crystal; space group; system; theory; remark; result
monoclinic MoZrCa₂O₆; P2₁/c, #14; -; r2SCAN+U; -; elastic modulus c46 -0.1 GPa
BaMg3Ge2; C2/m; -; r2SCAN meta-GGA; -; "elastic modulus c11 89.3 GPa; elastic modulus c12 22.8 GPa; elastic modulus c13 20.6 GPa; elastic modulus c22 91.9 GPa; elastic modulus c23 29.3 GPa; elastic modulus c33 79.6 GPa"
gahnite (Al₂ZnO₄); -; -0.5% strain applied along the [110] axis; DD-r2SCANH; -; calculated smallest direct gap 7.524 eV
trigonal Ga₆Ba₅F₂; P3̄c1, #165; -; r2SCAN meta-GGA; -; energy offset between the first and second valence bands 0.08 eV
tetragonal Ga₂TiHf; I4₁md, #109; -; r2SCAN meta-GGA; The state that began with all its spins parallel has lost its moments, and lies 10 meV per spin above this order in r2SCAN, which is far less than parallel spins do in the model. So its spins don't follow the model, and none of these values can be relied on; Curie–Weiss temperature -114 K
BaZrF6; P21/c; holes; r2SCAN with spin–orbit coupling; The holes are so heavy that they may hop rather than move in bands, which the calculation assumes; "thermoelectric power (TEP) at room temperature with doping of 1e+18 per cubic centimetre 766 uV/K; thermoelectric power (TEP) at room temperature with doping of 1e+19 per cubic centimetre 567 uV/K; thermoelectric power (TEP) at room temperature with doping of 1e+20 per cubic centimetre 370 uV/K; thermoelectric power (TEP) at room temperature with doping of 1e+21 per cubic centimetre 177 uV/K"
monoclinic SnHgCu₄; C2/m, #12; -; DFT (PBEsol); -; enthalpy of formation 0.08 eV atom⁻¹
ZrO2; -; Sc migration by the vacancy mechanism, monoclinic, on Zr's site, paired with a vacancy of Zr, charge -5; HSE06 hybrid DFT; "The guest and the vacancy have formal charges of one sign, so they may repel, and be kept together only by the definition; this method missed its lab check"; migration energy along the [0 0 1] direction 2.40 eV
GaAlSb2; R3m; neutral Al vacancy, Al-rich; r2SCAN+rVV10; -; unrelaxed formation energy E_f 3.19 eV
HfTiPd4; Cmmm; -; MACE-MPA-0 (machine-learned potential); -; enthalpy of formation -0.71 eV atom⁻¹
NaNdBr4; P-1; (11-1) surface; r2SCAN meta-GGA; -; surface energy per unit area 0.14 J/m^2
SnVO4; I41md; -; GW (G₀W₀@r2SCAN); -; calculated bandgap 1.48 eV